First-principles data

compound & symmetry & method & magnetocrystalline anisotropy (MCA) [meV per magnetic atom] \\
\hline
ordered MnAs$_{0.5}$P$_{0.5}$ & P-6m2 & r2SCAN+SOC & -0.25 \\